{"formula": "SmPdIn", "sg": "P-62m", "xc": "r²SCAN", "plasma energy (a) [eV]": 2.9, "plasma energy (c) [eV]": 4.5}
{"formula": "LaMg2AuSn", "sg": "I4mm", "xc": "r²SCAN", "plasma energy [eV]": 3.5, "root mean square Fermi speed [×10⁶ m/s]": 0.53, "coupling weighted logarithmic mean phonon energy [meV]": 10, "coupling weighted root mean square phonon energy [meV]": 15, "lambda times mean square phonon energy [meV²]": 74, "phonon energy below which half of lambda lies [meV]": 8.7}
{"formula": "SrNi2Si", "sg": "Pmmn", "xc": "r²SCAN", "plasma energy (a) [eV]": 4.9, "plasma energy (b) [eV]": 4.9, "plasma energy (c) [eV]": 1.1}
{"formula": "Ba2Bi", "sg": "I4/mmm", "xc": "r²SCAN", "plasma energy [eV]": 1.8, "root mean square Fermi speed [×10⁶ m/s]": 0.37, "states of both spins at Fermi level [per eV per atom]": 0.41, "electron phonon coupling lambda": 0.35, "transport electron phonon coupling": 0.40, "phonon energy below which half of the transport coupling lies [meV]": 5.2}